Calculated properties

According to PBEsol, lutetium trifluoride (P63/mmc) has a conventional cell volume of 87.64 Å³, a number of formula units Z of 2 and a volume per atom of 10.96 Å³. At the r²SCAN+rVV10 level, ZnBaAs2 (Cmcm) shows a conventional cell volume (Z = 4) of 385.3 Å³. At the r2SCAN level, Pd3PtCd2 (P4/mmm) shows a conventional cell volume (Z = 1) of 97.29 Å³ and a volume per atom of 16.21 Å³. According to vdW-DF-C09, IrTa7 (Im-3m) has a conventional cell volume of 273.2 Å³, a number of atoms in the cell of 16 and a volume per atom of 17.07 Å³. At the r²SCAN+rVV10 level, InBa2Se4 (P21/m) shows a conventional cell volume of 435.3 Å³ and a number of atoms in the cell of 14. According to PET-OMat-S (machine-learned potential), GaRbBr3 (C2/m) has a conventional cell volume of 806.7 Å³ and a number of atoms in the cell of 20. According to MACE-MPA-0+D3(BJ) (machine-learned potential), PdSeI2 (P-1) has a conventional cell volume (8 atoms) of 235.4 Å³. At the r²SCAN+rVV10 level, HgSnF6 (R-3) shows a conventional cell volume (hexagonal axes, Z = 3) of 348.2 Å³. At the HSE06 level, Ta2ZrHfN2 (Imma) shows a conventional cell volume of 341.6 Å³ and a number of atoms in the cell of 24. According to MACE-MPA-0+D3(BJ) (machine-learned potential), NaLiNb2O6 (R3) has a conventional cell volume (hexagonal axes) of 348.2 Å³, a number of atoms in the cell of 30 and a volume per atom of 11.61 Å³. At the SevenNet-l3i5 (machine-learned potential) level, L12-ordered PtFe3 shows a conventional cell volume (4 atoms) of 52.29 Å³. At the r²SCAN+rVV10 level, Nd5Li16S4Cl23 (F-43m) shows a conventional cell volume (192 atoms) of 4268 Å³. According to MS-PBEl, NaScF4 (P4/mmm) has a conventional cell volume of 72.59 Å³, a number of atoms in the cell of 6 and a volume per atom of 12.10 Å³. According to PBEsol, lead zirconate titanate 50/50 (I4mm) has a conventional cell volume (20 atoms) of 266.6 Å³. At the PET-OMAD-S (machine-learned potential) level, D019 Rh3Mo (P63/mmc) shows a conventional cell volume of 110.1 Å³ and a number of formula units Z of 2. According to r²SCAN+rVV10, RhPS (P213) has a conventional cell volume (Z = 4) of 180.4 Å³.